Computed values

formula	symmetry	functional	D(EF) [per eV per atom]
La2MgAg3In4	P-4m2	r2SCAN	0.58
Hf2Rh5Sn	Pbam	r2SCAN	0.43
SrAg2GaSn	I4mm	r2SCAN	0.41
Y3Pd8Zn	R3m	r2SCAN	0.40
AcCuGa6	P4/mmm	r2SCAN	0.20
Ti3Ru4Zn	P4/mmm	r2SCAN	0.47
LaHfTiIr2	I-4m2	r2SCAN	0.92
Zn5Ga4Al	Pmmn	r2SCAN	0.27
ZrPdGa2	Pnma	r2SCAN	0.14
CaPd7Sb2	I4/mmm	r2SCAN	0.34
Cu8ZnIn2	Immm	r2SCAN	0.28
MgAg2Zn	I-4m2	r2SCAN	0.22
VRu2Pt	P4/mmm	r2SCAN	0.78
Y3Cu4B4C3	I4/mmm	r2SCAN	0.24
Ti3NSe	Cmcm	r2SCAN	0.71
Co4InSn6	I-42m	r2SCAN	0.45
YRh12B6	R-3m	r2SCAN	0.73
Ni2CoPdTe6	R3	r2SCAN	0.55
Sr2PtAl3	P63/mmc	r2SCAN	0.30
Ti8Sb	I4/mmm	r2SCAN	1.11
CaMgCu2	Pnma	r2SCAN	0.39
Au2InGa2	P63/mmc	r2SCAN	0.32
KRhHfS3	P21/m	r2SCAN	0.29
HfPd2Cu	P4/mmm	r2SCAN	0.28